First-principles data

Compound & Symmetry & Theory & Unit cell volume [Å³] & Number of atoms in the cell \\
\hline
hexagonal diamond elemental silicon & P6_3/mmc, #194 & LDA & 78.74 & 4 \\